DFT-r2SCAN run on ordered Sr0.5Ca0.5In0.5Al0.5 (space group F-43m) finished: Sr 4d projected DOS at the Fermi level (states/eV per Sr atom) = 0.34, Ca 3d projected DOS at the Fermi level (states/eV per Ca atom) = 0.40, In 5s projected DOS at the Fermi level (states/eV per In atom) = 0.046, In 5p projected DOS at the Fermi level (states/eV per In atom) = 0.47, Al 3p projected DOS at the Fermi level (states/eV per Al atom) = 0.61
DFT-r2SCAN run on SrLaAuZn (space group P4mm) finished: lightness in the CIE L*a*b* color space = 83, a* value = -6, CIE b* = 11, CIE 1976 a,b chroma = 12
DFT-r2SCAN run on NbV2Ga (space group P4/mmm) finished: per-atom electron population of the occupied Ga(4p) states = 2.5, occupied Ga 4p band center relative to the Fermi level = -2.96 eV
r2SCAN shifted to the HSE06 gap + spin-orbit coupling run on C12H19BiN2O4S (space group Pc) finished: n (λ = 589 nm, E at 19° to c) = 1.67, RI at 589 nm (along b) = 1.72, 589 nm refractive index along an indicatrix axis inclined at 36° to a = 1.78